DFT results

Q: What does r2SCAN+rVV10 give for Nb₃SBrCl₆ [P3m1]?
A: The unit-cell volume (Z = 1) is 248.2 Å³ and the volume per atom is 22.56 Å³.

Task: estimate the DFT-PBEsol result for Ag₄Sn [C2/m].
Answer: unit-cell volume (Z = 2) 178.2 Å³